Simulation summary

| formula | symmetry | functional | remark | result |
|---|---|---|---|---|
| PrPdP | P6_3/mmc | DFT-HSE06 | - | σ_aa/τ at zero doping and T = 300 K 180 ×10¹⁸ per Ω m s; σ_aa/τ at zero doping and T = 600 K 180 ×10¹⁸ per Ω m s; σ_aa/τ at zero doping and T = 900 K 180 ×10¹⁸ per Ω m s; undoped electrical conductivity over relaxation time along the c axis at 300 K 50 ×10¹⁸ per Ω m s; undoped electrical conductivity over relaxation time along the c axis at 600 K 52 ×10¹⁸ per Ω m s; undoped electrical conductivity over relaxation time along the c axis at 900 K 57 ×10¹⁸ per Ω m s |
| BiScSe3 | P2_1/m | r2SCAN with spin–orbit coupling | The undoped crystal's own electrons and holes change the coefficient by 10 μV/K or more up to 10¹⁸ per cm³ at 600 K and up to 10¹⁹ at 900 K, and the second set's often at heavier doping and lower temperature too. Those values hang on the gap, and on giving electrons and holes the same relaxation time. r2SCAN usually makes a gap too narrow. HSE06 gives these bands a gap of 0.84 eV | 300 K conductivity-to-relaxation-time ratio (undoped) 1e-05 ×10¹⁸ per Ω m s; 600 K conductivity-to-relaxation-time ratio (undoped) 0.012 ×10¹⁸ per Ω m s; 900 K conductivity-to-relaxation-time ratio (undoped) 0.15 ×10¹⁸ per Ω m s |
| DyCuPb | P6_3mc | r2SCAN with spin–orbit coupling | The undoped crystal's own electrons and holes change the coefficient by 10 μV/K or more up to 10²⁰ per cm³ at 300 K, up to 10²⁰ at 600 K and up to 10²¹ at 900 K, and the second set's often at heavier doping and lower temperature too. Those values, of which some even have their sign reversed, hang on the overlap, and on giving electrons and holes the same relaxation time. r2SCAN can close a real gap. In the DFT code and without spin-orbit coupling, HSE06 gives these bands no gap | σ_aa/τ at zero doping and T = 300 K 93 ×10¹⁸ per Ω m s; σ_aa/τ at zero doping and T = 600 K 92 ×10¹⁸ per Ω m s; σ_aa/τ at zero doping and T = 900 K 92 ×10¹⁸ per Ω m s; undoped electrical conductivity over relaxation time along the c axis at 300 K 32 ×10¹⁸ per Ω m s; undoped electrical conductivity over relaxation time along the c axis at 600 K 33 ×10¹⁸ per Ω m s; undoped electrical conductivity over relaxation time along the c axis at 900 K 36 ×10¹⁸ per Ω m s |
| CaGe3S4 | Cmcm | HSE06 with spin–orbit coupling | - | 600 K conductivity-to-relaxation-time ratio (undoped) 8.7e-05 ×10¹⁸ per Ω m s; 900 K conductivity-to-relaxation-time ratio (undoped) 0.0060 ×10¹⁸ per Ω m s |
| half-Heusler LuNiBi | - | r2SCAN with spin–orbit coupling | The undoped crystal's own electrons and holes change the coefficient by 10 μV/K or more up to 10¹⁹ per cm³ at 300 K, up to 10²⁰ at 600 K and up to 10²⁰ at 900 K, and the second set's often at heavier doping and lower temperature too. Those values, of which some even have their sign reversed, hang on the gap, and on giving electrons and holes the same relaxation time. HSE06 gives these bands a gap of 0.09 eV | 300 K conductivity-to-relaxation-time ratio (undoped) 0.26 ×10¹⁸ per Ω m s; 600 K conductivity-to-relaxation-time ratio (undoped) 2.5 ×10¹⁸ per Ω m s; 900 K conductivity-to-relaxation-time ratio (undoped) 6.8 ×10¹⁸ per Ω m s |
| CdZnTeSe | Cc | HSE06 with spin–orbit coupling | - | largest principal value of the undoped σ/τ tensor at 900 K 0.00019 ×10¹⁸ per Ω m s; relaxation-time-normalized conductivity at 900 K (undoped, second-highest principal value) 0.00017 ×10¹⁸ per Ω m s; undoped σ/τ along the least conducting axis at 900 K 0.00017 ×10¹⁸ per Ω m s |
| SiAsSe3 | R-3 | HSE06 with spin–orbit coupling | - | 900 K conductivity-to-relaxation-time ratio (undoped) 0.00026 ×10¹⁸ per Ω m s |
| La3BO3N2 | Pnma | r2SCAN with spin–orbit coupling | - | 900 K conductivity-to-relaxation-time ratio (undoped) 0.00059 ×10¹⁸ per Ω m s |
| Cu2GaAlS4 | I-42m | r2SCAN with spin–orbit coupling | - | 900 K conductivity-to-relaxation-time ratio (undoped) 0.0024 ×10¹⁸ per Ω m s |
| CaSc2Te4 | P2/m | r2SCAN with spin–orbit coupling | The undoped crystal's own electrons and holes change the coefficient by 10 μV/K or more up to 10¹⁸ per cm³ at 300 K, up to 10¹⁹ at 600 K and up to 10²⁰ at 900 K, and the second set's often at heavier doping and lower temperature too. Those values hang on the gap, and on giving electrons and holes the same relaxation time. r2SCAN usually makes a gap too narrow. HSE06 gives these bands a gap of 0.54 eV | 300 K conductivity-to-relaxation-time ratio (undoped) 0.032 ×10¹⁸ per Ω m s; 600 K conductivity-to-relaxation-time ratio (undoped) 0.56 ×10¹⁸ per Ω m s; 900 K conductivity-to-relaxation-time ratio (undoped) 1.9 ×10¹⁸ per Ω m s |
| BiSb3Te6 | Cm | r2SCAN with spin–orbit coupling | The undoped crystal's own electrons and holes change the coefficient by 10 μV/K or more up to 10¹⁸ per cm³ at 300 K, up to 10¹⁹ at 600 K and up to 10²⁰ at 900 K, and the second set's often at heavier doping and lower temperature too. Those values hang on the gap, and on giving electrons and holes the same relaxation time. r2SCAN usually makes a gap too narrow. HSE06 gives these bands a gap of 0.12 eV | undoped σ/τ along the least conducting axis at 300 K 0.15 ×10¹⁸ per Ω m s; undoped σ/τ along the least conducting axis at 600 K 1.2 ×10¹⁸ per Ω m s; undoped σ/τ along the least conducting axis at 900 K 3.0 ×10¹⁸ per Ω m s |
| Ba2YGeS5 | Cmc21 | r2SCAN with spin–orbit coupling | The undoped crystal's own electrons and holes change the coefficient by 10 μV/K or more up to 10²¹ per cm³ at 300 K, up to 10²¹ at 600 K and up to 10²¹ at 900 K, and the second set's often at heavier doping and lower temperature too. Those values, of which some even have their sign reversed, hang on the overlap, and on giving electrons and holes the same relaxation time. r2SCAN can close a real gap. HSE06 gives these bands no gap | 300 K conductivity-to-relaxation-time ratio (undoped) 110 ×10¹⁸ per Ω m s; 600 K conductivity-to-relaxation-time ratio (undoped) 110 ×10¹⁸ per Ω m s; 900 K conductivity-to-relaxation-time ratio (undoped) 110 ×10¹⁸ per Ω m s |
| Hg2CdS3 | Cmc2_1 | r2SCAN with spin–orbit coupling | The undoped crystal's own electrons and holes change the coefficient by 10 μV/K or more up to 10¹⁸ per cm³ at 600 K and up to 10¹⁹ at 900 K, and the second set's often at heavier doping and lower temperature too. Those values, of which some even have their sign reversed, hang on the gap, and on giving electrons and holes the same relaxation time. r2SCAN usually makes a gap too narrow. HSE06 gives these bands a gap of 1.02 eV | undoped electrical conductivity over relaxation time along the c axis at 300 K 0.00038 ×10¹⁸ per Ω m s; undoped electrical conductivity over relaxation time along the c axis at 600 K 0.068 ×10¹⁸ per Ω m s; undoped electrical conductivity over relaxation time along the c axis at 900 K 0.46 ×10¹⁸ per Ω m s |
| 4H-tin disulfide | - | r2SCAN with spin–orbit coupling | - | 900 K conductivity-to-relaxation-time ratio (undoped) 0.0013 ×10¹⁸ per Ω m s |
| CoGeS | P2_1/c | HSE06 with spin–orbit coupling | - | largest principal value of the undoped σ/τ tensor at 300 K 0.0029 ×10¹⁸ per Ω m s; largest principal value of the undoped σ/τ tensor at 600 K 0.40 ×10¹⁸ per Ω m s; largest principal value of the undoped σ/τ tensor at 900 K 2.6 ×10¹⁸ per Ω m s; relaxation-time-normalized conductivity at 300 K (undoped, second-highest principal value) 0.0023 ×10¹⁸ per Ω m s; relaxation-time-normalized conductivity at 600 K (undoped, second-highest principal value) 0.33 ×10¹⁸ per Ω m s; relaxation-time-normalized conductivity at 900 K (undoped, second-highest principal value) 2.2 ×10¹⁸ per Ω m s |
| BiSbTe3 | P2_1/m | HSE06 with spin–orbit coupling | - | undoped σ/τ along the least conducting axis at 300 K 0.0046 ×10¹⁸ per Ω m s; undoped σ/τ along the least conducting axis at 600 K 0.32 ×10¹⁸ per Ω m s; undoped σ/τ along the least conducting axis at 900 K 1.5 ×10¹⁸ per Ω m s |
| NbRhSn half-Heusler | - | r2SCAN with spin–orbit coupling | The undoped crystal's own electrons and holes change the coefficient by 10 μV/K or more up to 10¹⁹ per cm³ at 900 K, and the second set's often at heavier doping and lower temperature too. Those values hang on the gap, and on giving electrons and holes the same relaxation time. HSE06 gives these bands a gap of 1.28 eV | 600 K conductivity-to-relaxation-time ratio (undoped) 0.0033 ×10¹⁸ per Ω m s; 900 K conductivity-to-relaxation-time ratio (undoped) 0.11 ×10¹⁸ per Ω m s |
| InP5 | Pmc2_1 | r2SCAN with spin–orbit coupling | The undoped crystal's own electrons and holes change the coefficient by 10 μV/K or more up to 10¹⁸ per cm³ at 600 K and up to 10¹⁹ at 900 K, and the second set's often at heavier doping and lower temperature too. Those values hang on the gap, and on giving electrons and holes the same relaxation time. r2SCAN usually makes a gap too narrow. HSE06 gives these bands a gap of 0.90 eV | 300 K conductivity-to-relaxation-time ratio (undoped) 9.5e-06 ×10¹⁸ per Ω m s; 600 K conductivity-to-relaxation-time ratio (undoped) 0.014 ×10¹⁸ per Ω m s; 900 K conductivity-to-relaxation-time ratio (undoped) 0.20 ×10¹⁸ per Ω m s |
| SrAg2GeSe2S2 | C2 | r2SCAN with spin–orbit coupling | The undoped crystal's own electrons and holes change the coefficient by 10 μV/K or more up to 10¹⁸ per cm³ at 900 K, and the second set's often at heavier doping and lower temperature too. Those values hang on the gap, and on giving electrons and holes the same relaxation time. r2SCAN usually makes a gap too narrow. HSE06 gives these bands a gap of 1.09 eV | 300 K conductivity-to-relaxation-time ratio (undoped) 9e-06 ×10¹⁸ per Ω m s; 600 K conductivity-to-relaxation-time ratio (undoped) 0.0088 ×10¹⁸ per Ω m s; 900 K conductivity-to-relaxation-time ratio (undoped) 0.11 ×10¹⁸ per Ω m s |
| SrCaGaGeN | P2_1/m | r2SCAN with spin–orbit coupling | The undoped crystal's own electrons and holes change the coefficient by 10 μV/K or more up to 10¹⁸ per cm³ at 300 K, up to 10¹⁹ at 600 K and up to 10²⁰ at 900 K, and the second set's often at heavier doping and lower temperature too. Those values hang on the gap, and on giving electrons and holes the same relaxation time. r2SCAN usually makes a gap too narrow. HSE06 gives these bands a gap of 0.49 eV | 300 K conductivity-to-relaxation-time ratio (undoped) 0.092 ×10¹⁸ per Ω m s; 600 K conductivity-to-relaxation-time ratio (undoped) 1.5 ×10¹⁸ per Ω m s; 900 K conductivity-to-relaxation-time ratio (undoped) 4.8 ×10¹⁸ per Ω m s |
| Ba2Ca2Sb2O | I4/mmm | r2SCAN with spin–orbit coupling | The undoped crystal's own electrons and holes change the coefficient by 10 μV/K or more up to 10¹⁸ per cm³ at 600 K and up to 10¹⁹ at 900 K, and the second set's often at heavier doping and lower temperature too. Those values hang on the gap, and on giving electrons and holes the same relaxation time. r2SCAN usually makes a gap too narrow. HSE06 gives these bands a gap of 0.72 eV | σ_aa/τ at zero doping and T = 300 K 7.5e-05 ×10¹⁸ per Ω m s; σ_aa/τ at zero doping and T = 600 K 0.030 ×10¹⁸ per Ω m s; σ_aa/τ at zero doping and T = 900 K 0.28 ×10¹⁸ per Ω m s; undoped electrical conductivity over relaxation time along the c axis at 300 K 7.3e-06 ×10¹⁸ per Ω m s; undoped electrical conductivity over relaxation time along the c axis at 600 K 0.0029 ×10¹⁸ per Ω m s; undoped electrical conductivity over relaxation time along the c axis at 900 K 0.025 ×10¹⁸ per Ω m s |
| LaBiOSe2 | P4/nmm | HSE06 with spin–orbit coupling | - | 300 K conductivity-to-relaxation-time ratio (undoped) 0.0021 ×10¹⁸ per Ω m s; 600 K conductivity-to-relaxation-time ratio (undoped) 0.28 ×10¹⁸ per Ω m s; 900 K conductivity-to-relaxation-time ratio (undoped) 1.6 ×10¹⁸ per Ω m s |
| InAl3Sb4 | P-43m | HSE06 with spin–orbit coupling | - | 600 K conductivity-to-relaxation-time ratio (undoped) 1.6e-05 ×10¹⁸ per Ω m s; 900 K conductivity-to-relaxation-time ratio (undoped) 0.0021 ×10¹⁸ per Ω m s |
| molybdenum dinitride (MoN2) | P-6m2 | HSE06 with spin–orbit coupling | - | 600 K conductivity-to-relaxation-time ratio (undoped) 5.2e-05 ×10¹⁸ per Ω m s; 900 K conductivity-to-relaxation-time ratio (undoped) 0.0045 ×10¹⁸ per Ω m s |